{"compound": "PbI₂", "system": "2D sheet, under an in-plane biaxial strain of +1%", "method": "LDA", "E_vac − E_VBM [eV]": 6.44}
{"compound": "MgAgCl3", "space_group": "R-3", "system": "(10-11) surface, 10.7 Å film", "method": "HSEsol", "E_vac − E_VBM [eV]": 8.01}
{"compound": "LiB6C", "space_group": "Amm2", "system": "(010) surface, ending in Li over 2 B, from the bulk band edges", "method": "HSE06", "E_vac − E_VBM [eV]": 5.36}
{"compound": "CrF₅", "space_group": "Pbcm", "system": "(100) surface plane, terminated by F over F and Cr, from the bulk band edges", "method": "r2SCAN+U+rVV10", "E_vac − E_VBM [eV]": 9.29}
{"compound": "La₃NiAlS₇", "space_group": "P6₃", "system": "(11-20) surface plane, terminated by La over La, from the bulk band edges", "method": "r2SCAN", "E_vac − E_VBM [eV]": 4.20}
{"compound": "B₂NAs", "space_group": "C2", "system": "2D sheet, 2-layer slab", "method": "rev-vdW-DF2", "E_vac − E_VBM [eV]": 5.44}
{"compound": "PrCrTeO₆", "space_group": "P-31c", "system": "(10-10) surface plane, terminated by Cr (out of CrTe) over half a plane of O, half a plane of O, Te (out of CrTe) and Pr₂O₄, from the bulk band edges", "method": "r2SCAN+U", "remark": "4f levels left out", "E_vac − E_VBM [eV]": 5.85}
{"compound": "MgAlCrO₄", "space_group": "Imma", "system": "(110) surface plane, terminated by half a plane of Mg over AlCrO₄, from the bulk band edges", "method": "r2SCAN+U", "E_vac − E_VBM [eV]": 5.40}
{"compound": "Sc2Te3", "space_group": "Fddd", "system": "(010) surface, ending in Sc2Te3 over Sc2Te3, from the bulk band edges", "method": "HSE06", "E_vac − E_VBM [eV]": 5.04}
{"compound": "Ba3Hf2S7", "space_group": "I4/mmm", "system": "(100) surface, ending in Ba3Hf2S7 over Ba3Hf2S7, from the bulk band edges", "method": "HSE06", "E_vac − E_VBM [eV]": 5.30}
{"compound": "Ba2CaSeO6", "space_group": "Fm-3m", "system": "(110) surface, 8.7 Å film", "method": "PBEsol", "E_vac − E_VBM [eV]": 5.13}
{"compound": "triclinic RbNbO₃", "system": "(01-1) surface plane, terminated by half a plane of Rb over O, from the bulk band edges", "method": "r2SCAN", "E_vac − E_VBM [eV]": 4.80}
{"compound": "Nd₃BeCrS₇", "space_group": "P6₃", "system": "(10-10) surface plane, terminated by Nd over S, S and BeS, from the bulk band edges", "method": "r2SCAN", "remark": "4f levels left out", "E_vac − E_VBM [eV]": 2.75}
{"compound": "MgCrF₆", "space_group": "R-3", "system": "(01-12) surface plane, terminated by F over 2 F, from the bulk band edges", "method": "HSE06", "E_vac − E_VBM [eV]": 10.58}
{"compound": "Cd₂Ge₂As₃P", "space_group": "C2", "system": "(11-1) surface plane, terminated by P over CdGe, from the bulk band edges", "method": "HSE06", "E_vac − E_VBM [eV]": 5.19}
{"compound": "LiBS₂O₈", "space_group": "Pc", "system": "(021) surface plane, terminated by half a plane of O over O, O (out of 3 O) and 2 O, from the bulk band edges", "method": "r2SCAN", "E_vac − E_VBM [eV]": 9.53}
{"compound": "KSb₂(PO₄)(SO₄)₂", "space_group": "P-1", "system": "(011) surface plane, terminated by K over O, from the bulk band edges", "method": "r2SCAN", "E_vac − E_VBM [eV]": 6.31}
{"compound": "MnPbTeO₆", "space_group": "P312", "system": "(11-20) surface plane, 10.2-Å-thick slab", "method": "HISS", "remark": "not the ground state", "E_vac − E_VBM [eV]": 8.08}
{"compound": "melilite-type Pr₂Be₂GeO₇", "system": "(201) surface plane, terminated by 2 O over O, from the bulk band edges", "method": "HSE06", "remark": "4f levels left out", "E_vac − E_VBM [eV]": 7.07}
{"compound": "LiN3", "space_group": "C2/m", "system": "(100) surface, ending in N over LiN, from the bulk band edges", "method": "r2SCAN", "E_vac − E_VBM [eV]": 6.28}
{"compound": "K₄(H₆TeO₆)(P₄O₁₂)·2H₂O", "space_group": "C2/c", "system": "(001) surface plane, terminated by 2 H over HO₂ (out of KH₂O₃), O and Te, from the bulk band edges", "method": "HSE06", "E_vac − E_VBM [eV]": 7.74}
{"compound": "langbeinite K₂Mg₂(SO₄)₃", "system": "(100) surface plane", "method": "r2SCAN", "E_vac − E_VBM [eV]": 6.58}
{"compound": "GeSiO4", "space_group": "P3121", "system": "(01-11) surface, ending in half a plane of GeO2 over GeO2 and Si, from the bulk band edges", "method": "r2SCAN", "E_vac − E_VBM [eV]": 8.30}
{"compound": "CuC₂NH₂Br", "space_group": "P-1", "system": "(11-1) surface plane, terminated by Cu over NH, from the bulk band edges", "method": "r2SCAN+rVV10", "E_vac − E_VBM [eV]": 5.02}
{"compound": "Bi₆MgNb₃O₁₈", "space_group": "P1", "system": "(100) surface plane, terminated by O over Bi, O and NbO₂, from the bulk band edges", "method": "HSE06", "E_vac − E_VBM [eV]": 7.10}
{"compound": "BaIn₂O₄", "space_group": "P2₁/c", "system": "(001) surface plane, terminated by O over BaIn₂O₂, from the bulk band edges", "method": "HSE06", "E_vac − E_VBM [eV]": 6.19}
{"compound": "InSbS", "space_group": "Cm", "system": "2D sheet, 1-layer-thick film", "method": "rev-vdW-DF2", "remark": "doubtful", "E_vac − E_VBM [eV]": 6.59}
{"compound": "Ba₅Bi₂O₁₀", "space_group": "Cc", "system": "(001) surface plane, terminated by half a plane of O over Ba and 2 O, from the bulk band edges", "method": "r2SCAN", "E_vac − E_VBM [eV]": 3.17}
{"compound": "LiO₂", "space_group": "Pa-3", "system": "(001) surface plane, 9.6-Å-thick slab", "method": "HSE06", "E_vac − E_VBM [eV]": 6.09}
{"compound": "Ag₂InGaTe₄", "space_group": "I-42m", "system": "(102) surface plane, terminated by Ag₂InGaTe₄ over Ag₂InGaTe₄, from the bulk band edges", "method": "r2SCAN+rVV10", "E_vac − E_VBM [eV]": 5.03}
{"compound": "AgTeO2(NO3)", "space_group": "Pbcn", "system": "(110) surface, ending in Ag over 2 O, from the bulk band edges", "method": "HSE06", "E_vac − E_VBM [eV]": 7.27}
{"compound": "SrSiV₂O₈", "space_group": "P-3", "system": "(10-10) surface plane, 13.8-Å-thick slab", "method": "r2SCAN", "E_vac − E_VBM [eV]": 8.64}